- amorphous Al38Zr35Si27 oxide: r2SCAN+rVV10 (remark: a learned potential made the glass; this method failed its lab check; its conductivities tend to be low) κ_AF at 600 K 1.14 W/m·K
- LaAu3Sc4O12 (Im-3), electrons: HSE06 + SOC Seebeck coefficient S at T = 300 K and doping concentration 1e+18 cm⁻³ -636 μV K⁻¹, Seebeck coefficient S at T = 300 K and doping concentration 1e+19 cm⁻³ -438 μV K⁻¹, Seebeck coefficient S at T = 300 K and doping concentration 1e+20 cm⁻³ -247 μV K⁻¹, Seebeck coefficient S at T = 300 K and doping concentration 1e+21 cm⁻³ -93 μV K⁻¹
- C9H18Cl2N6OS (P-1): r2SCAN+rVV10 minimum H–O interatomic distance 0.98 Å, minimum H–N interatomic distance 1.01 Å, minimum C–H interatomic distance 1.09 Å, minimum C–N interatomic distance 1.30 Å, shortest C–C distance 1.40 Å, minimum C–S interatomic distance 1.73 Å
- Mg3Y2Cu (No. 166), point defect Sc_Y, 1 out of 8: r²SCAN a-axis length 5.829 Å, c 14.03 Å, average bond length at the dopant site (16 nearest neighbors) 3.411 Å, ΔV/V (per-atom volumes) -1.388 %